At the MACE-MPA-0 (machine-learned potential) level, TiPbSr2O6 (space group P4mm) (remark: doubtful: it relaxed to a cell whose proportions differ from the given one's by over 8%) shows a frequency of the lowest Γ-point optical mode (negative values denote imaginary frequencies) of 46.88 cm-1. At the r2SCAN meta-GGA level, PdPtSi4 (space group P4/mmm) (under 15 GPa) shows a frequency of the lowest Γ-point optical mode (negative values denote imaginary frequencies) of 83.48 cm-1.